PBE predicts that Zr2Ba2Se3Te3 (Amm2) has a unit cell volume of 654.1 Å³, a number of atoms in the cell of 20 and a volume per atom of 32.70 Å³. SevenNet-l3i5 (machine-learned potential) predicts that RuFe (P4/mmm) has a unit cell volume of 24.55 Å³ and a number of atoms in the cell of 2. PBEsol predicts that cohenite (Fe3C) has a unit cell volume (16 atoms) of 144.2 Å³. PBEsol predicts that AlTa8ZrC6 (P-6m2) has a unit cell volume of 208.5 Å³ and a number of atoms in the cell of 16. r2SCAN+U predicts that Fe4Sb2O9 (Pbam) has a unit cell volume of 403.2 Å³, a number of atoms in the cell of 30 and a volume per atom of 13.44 Å³. HISS gives Mg2ZnSeTe2 (I-4m2) a unit cell volume (Z = 2) of 351.7 Å³ and a volume per atom of 29.31 Å³. r2SCAN+rVV10 predicts that Ta2SnO6 (C2/c) has a unit cell volume of 460.8 Å³ and a number of formula units Z of 4. GFN1-xTB (tight binding) gives Al4P2AsSb (Pmm2) a unit cell volume (8 atoms) of 178.4 Å³. r2SCAN+D3(BJ) gives Al2PAs (R3m) a unit cell volume (hexagonal axes) of 257.4 Å³ and a number of formula units Z of 3. r2SCANh predicts that Y2ZnO4 (C2/m) has a unit cell volume of 392.0 Å³ and a number of atoms in the cell of 28. r2SCAN gives Rh6Co5Ge (P-3m1) a unit cell volume of 153.6 Å³ and a number of formula units Z of 1. r2SCAN gives PuAc2Cs2O6 (C2/m) a unit cell volume (22 atoms) of 516.1 Å³ and a volume per atom of 23.46 Å³. PBEsol predicts that TlO4Cl (F-43m) has a unit cell volume (24 atoms) of 429.7 Å³ and a volume per atom of 17.91 Å³. PBEsol predicts that ScInAl2Se6 (R3) has a unit cell volume (hexagonal axes) of 672.1 Å³ and a number of atoms in the cell of 30. r2SCAN predicts that Mn2Li3GeP (P4mm) has a unit cell volume (7 atoms) of 107.0 Å³. HSE06 predicts that zircon-type ScVO4 (I41/amd) has a unit cell volume (24 atoms) of 281.4 Å³. PET-OMAD-S (machine-learned potential) predicts that HfZrC (P3m1) has a unit cell volume (3 atoms) of 49.63 Å³. r2SCAN gives Ga5NPAs3 (Cm) a unit cell volume (Z = 2) of 390.4 Å³. r2SCAN gives Al4BeTi2Si (P4/mmm) a unit cell volume (Z = 1) of 116.6 Å³ and a volume per atom of 14.58 Å³. PET-OMat-S (machine-learned potential) gives SrEuAsI (R3m) a unit cell volume (hexagonal axes, Z = 3) of 422.4 Å³. SCAN predicts that MoTi4CN4 (R3m) has a unit cell volume (hexagonal axes) of 291.2 Å³, a number of formula units Z of 3 and a volume per atom of 9.705 Å³. PBEsol gives Au3GeBi2 (I4/mmm) a unit cell volume of 275.5 Å³ and a number of formula units Z of 2. rev-vdW-DF2 predicts that Lu2SeS2 (R-3m) has a unit cell volume (hexagonal axes, Z = 3) of 372.8 Å³. EAM (force field) predicts that Fe2Co3Au3 (P4mm) (remark: doubtful: it relaxed to a cell whose proportions differ from the given one's by over 8%) has a unit cell volume (8 atoms) of 106.6 Å³.